{"formula": "Rh2ZnGa", "sg": "P4/mmm", "xc": "r2SCAN", "ε_1 at 633 nm": 1.6, "imaginary part of the dielectric function at 633 nm": 16}
{"formula": "CuPSe₂", "sg": "Pnma", "xc": "r2SCAN", "ε_1 at 633 nm": 7.2, "imaginary part of the dielectric function at 633 nm": 3.4}
{"formula": "Sc₄Ru₂Zn", "sg": "R-3m", "xc": "r2SCAN", "ε_1 at 633 nm": -1.4, "imaginary part of the dielectric function at 633 nm": 24}
{"formula": "CaMg₄", "sg": "I4/m", "xc": "r2SCAN", "ε_1 at 633 nm": -21, "imaginary part of the dielectric function at 633 nm": 10}
{"formula": "Li₂Mg₃Pt₂Ga", "sg": "P-4m2", "xc": "r2SCAN", "ε_1 at 633 nm": -14, "imaginary part of the dielectric function at 633 nm": 6.2}
{"formula": "ordered ScGa₀.₈Al₀.₂", "sg": "P4/mmm", "xc": "r2SCAN", "ε_1 at 633 nm": -1.7, "imaginary part of the dielectric function at 633 nm": 28}
{"formula": "TaV₂Rh", "sg": "Ama2", "xc": "r2SCAN", "ε_1 at 633 nm": -10, "imaginary part of the dielectric function at 633 nm": 44}
{"formula": "Mg6PtGa", "sg": "I4/mmm", "xc": "r2SCAN", "ε_1 at 633 nm": -28, "imaginary part of the dielectric function at 633 nm": 19}
{"formula": "AgAl2", "sg": "P4/nmm", "xc": "r2SCAN", "ε_1 at 633 nm": -34, "imaginary part of the dielectric function at 633 nm": 53}
{"formula": "Sr₄Pt₂Bi₅", "sg": "P2/m", "xc": "r2SCAN+rVV10", "ε_1 at 633 nm": -1.7, "imaginary part of the dielectric function at 633 nm": 12}
{"formula": "Ni₃RhGa₄", "sg": "R3", "xc": "r2SCAN", "ε_1 at 633 nm": 2.7, "imaginary part of the dielectric function at 633 nm": 19}
{"formula": "GdNiSn", "sg": "Pnma", "xc": "r2SCAN", "ε_1 at 633 nm": 3.7, "imaginary part of the dielectric function at 633 nm": 16}
{"formula": "Sc₄Ru₂PdIn", "sg": "R-3m", "xc": "r2SCAN", "ε_1 at 633 nm": 1.8, "imaginary part of the dielectric function at 633 nm": 12}
{"formula": "LaAg2Si2", "sg": "I4/mmm", "xc": "r2SCAN", "ε_1 at 633 nm": 5.6, "imaginary part of the dielectric function at 633 nm": 13}
{"formula": "HfZrRuIr", "sg": "F-43m", "xc": "r2SCAN", "ε_1 at 633 nm": 6.3, "imaginary part of the dielectric function at 633 nm": 15}
{"formula": "SrCu₅Zn₇", "sg": "Imm2", "xc": "r2SCAN", "ε_1 at 633 nm": -17, "imaginary part of the dielectric function at 633 nm": 13}
{"formula": "Au₂InGaTe₄", "sg": "I-4", "xc": "r2SCAN+rVV10", "ε_1 at 633 nm": 6.6, "imaginary part of the dielectric function at 633 nm": 10}
{"formula": "FeNi", "sg": "Pmma", "xc": "r2SCAN", "ε_1 at 633 nm": 1.7, "imaginary part of the dielectric function at 633 nm": 28}
{"formula": "Au3GaSn2", "sg": "I4/mmm", "xc": "r2SCAN", "ε_1 at 633 nm": -28, "imaginary part of the dielectric function at 633 nm": 23}
{"formula": "WIr₂", "sg": "Cmcm", "xc": "r2SCAN", "ε_1 at 633 nm": 1.4, "imaginary part of the dielectric function at 633 nm": 32}
{"formula": "Sc₄BiSbSe₂", "sg": "P2/m", "xc": "r2SCAN", "ε_1 at 633 nm": 5.4, "imaginary part of the dielectric function at 633 nm": 9.2}
{"formula": "Pt₇SnSi₂", "sg": "I4/mmm", "xc": "r2SCAN", "ε_1 at 633 nm": 0.19, "imaginary part of the dielectric function at 633 nm": 24}
{"formula": "A15 Zr₃Au", "xc": "r2SCAN", "ε_1 at 633 nm": -16, "imaginary part of the dielectric function at 633 nm": 25}
{"formula": "Zr6BiSb", "sg": "Pm-3", "xc": "r2SCAN", "ε_1 at 633 nm": -2.4, "imaginary part of the dielectric function at 633 nm": 21}
{"formula": "BaAg₆Sn₄", "sg": "P-6m2", "xc": "r2SCAN", "ε_1 at 633 nm": -11, "imaginary part of the dielectric function at 633 nm": 13}
{"formula": "MgNiGa₆", "sg": "R-3m", "xc": "r2SCAN", "ε_1 at 633 nm": -9.4, "imaginary part of the dielectric function at 633 nm": 28}
{"formula": "Ca₅Zn₄Sn", "sg": "P4/mmm", "xc": "r2SCAN", "ε_1 at 633 nm": -5.3, "imaginary part of the dielectric function at 633 nm": 10}
{"formula": "La2Pt2Zn", "sg": "P4/mbm", "xc": "r2SCAN", "ε_1 at 633 nm": -3.7, "imaginary part of the dielectric function at 633 nm": 14}
{"formula": "Ti₂PdIn", "sg": "P4/mmm", "xc": "r2SCAN", "ε_1 at 633 nm": -0.32, "imaginary part of the dielectric function at 633 nm": 16}
{"formula": "Sc₈RhPd₂", "sg": "C2/m", "xc": "r2SCAN", "ε_1 at 633 nm": -0.85, "imaginary part of the dielectric function at 633 nm": 16}
{"formula": "NbNiSi", "sg": "Pnma", "xc": "r2SCAN", "ε_1 at 633 nm": 6.8, "imaginary part of the dielectric function at 633 nm": 22}
{"formula": "NiAlTe", "sg": "R3m", "xc": "r2SCAN+rVV10", "ε_1 at 633 nm": 6.8, "imaginary part of the dielectric function at 633 nm": 16}